Computed values

B2 RuGa (Pm-3m) was studied in revTPSS, where its conventional cell volume (2 atoms) equals 26.72 Å³. Within r2SCAN, intermetallic La₂NiGa₃ (P6/mmm) is found to have a conventional cell volume of 274.3 Å³ and a number of formula units Z of 2. Within r²SCAN-L, L12 TiIr₃ (Pm-3m) is found to have a conventional cell volume (Z = 1) of 58.18 Å³. Cu8AgAu (P2/m) was studied in PET-OMat-S (machine-learned potential), where its conventional cell volume equals 132.6 Å³ and its number of atoms in the cell equals 10. the zirconium iron cobalt phosphide Zr₄FeCoP₂ (Pm) was studied in r2SCAN, where its conventional cell volume (8 atoms) equals 135.0 Å³. the silver gold fluoride AgAuF₈ (P-1) was studied in r²SCAN+D4, where its conventional cell volume equals 276.8 Å³ and its number of atoms in the cell equals 20. half-Heusler TiPtSn (F-43m) was studied in r²SCAN+rVV10, where its conventional cell volume (12 atoms) equals 234.7 Å³ and its volume per atom equals 19.56 Å³. Within r2SCAN, intermetallic CoAg₄Sn (C2/m) is found to have a conventional cell volume (Z = 2) of 208.9 Å³ and a volume per atom of 17.41 Å³. the strontium silver oxide SrAg₂O₂ (I4₁/amd) was studied in r2SCAN, where its conventional cell volume (Z = 4) equals 333.6 Å³ and its volume per atom equals 16.68 Å³. RbNi(CN)₂Cl (I4/mmm) was studied in r2SCAN, where its conventional cell volume equals 545.2 Å³ and its number of atoms in the cell equals 28. Within r²SCAN+rVV10, cubic barium chloride (Fm-3m) is found to have a conventional cell volume of 387.6 Å³ and a number of formula units Z of 4. SnGeSi₂O₈ (P2/m) was studied in N12, where its conventional cell volume equals 108.6 Å³ and its number of formula units Z equals 1.